Simulation summary

We ran LDA on trigonal WVSSe₂Te (space group P3m1) (with the lattice vectors of WMoSSe₂Te) and found that its magnetic moment is 0.09 μB/atom. When La2MgCrO6 (space group C2/m) is calculated with r2SCAN+U, the magnetic moment is 0.00 μB/atom. We ran r2SCAN on trigonal BaCuO₂ (space group P3₁21) and found that its magnetic moment is 0.25 μB/atom. When orthorhombic SrC₂ (space group Cmcm) is calculated with r2SCAN, the magnetic moment is 0.00 μB/atom.